rhombohedral rubidium yttrium oxide (RbYO$_2$) [R$\bar{3}$m], O$_\text{i}$ | r2SCAN with HSE06 band edges (remark: further charges may be stable) | donor level (0/1+) above E$_v$: 0.92 eV | donor ionization energy (0/1+): 4.24 eV | transition level (2−/0) above E$_v$: 3.25 eV | transition level (2−/0) below E$_c$: 1.91 eV
tetragonal Y$_2$Pt$_4$In$_3$Sn intermetallic [P$\bar{4}$m2] | r2SCAN meta-GGA | mean atoms-in-molecules (AIM) basin volume for Y: 16.9 Å^3 | mean atoms-in-molecules (AIM) basin volume for Pt: 25.8 Å^3 | mean atoms-in-molecules (AIM) basin volume for In: 18.9 Å^3 | mean atoms-in-molecules (AIM) basin volume for Sn: 20.4 Å^3
monoclinic La$_6$IrP$_2$S$_3$ [C2/m] | r2SCAN+rVV10 | La 5d contribution to N(E$_F$) in states per eV per La atom: 0.69 | La 4f contribution to N(E$_F$) in states per eV per La atom: 0.073 | Ir 5d contribution to N(E$_F$) in states per eV per Ir atom: 0.18 | P 3p contribution to N(E$_F$) in states per eV per P atom: 0.073 | S 3p contribution to N(E$_F$) in states per eV per S atom: 0.045
monoclinic Be$_2$Ge$_2$AsP$_3$ [C2] | HSE06+SOC | intrinsic conductivity normalised by the scattering time τ along the axis of highest σ at 900 K: 0.0012 ×10¹⁸ per Ω m s | undoped electrical conductivity over relaxation time along the second principal axis at 900 K: 0.0010 ×10¹⁸ per Ω m s | undoped σ/τ along the least conducting axis at 900 K: 0.00065 ×10¹⁸ per Ω m s
Fm-3m La(111) on P63/mmc Ru(0001) | r2SCAN+rVV10 | ideal work of separation: 3.55 J/m² | shortest interatomic distance across the interface: 2.61 Å | interfacial contact potential: -1.75 eV
monoclinic Sc$_4$BiAsTe$_2$ [P2/m] | r2SCAN meta-GGA | absorption cross section per unit volume of a small sphere in water from 400 to 700 nm: 12 μm²/μm³ | absorption cross section per unit volume of a small sphere in water from 700 to 1350 nm: 8.5 μm²/μm³
trigonal lanthanum platinum chromium oxide (LaPtCrO$_6$) [P$\bar{3}$1c] | r2SCAN meta-GGA | volume: 13 Å3/atom
orthorhombic W$_2$IrPt intermetallic [Cmmm] | HSE06 hybrid DFT (remark: doubtful) | Fermi velocity averaged over the Fermi surface: 6.354 10⁵ m/s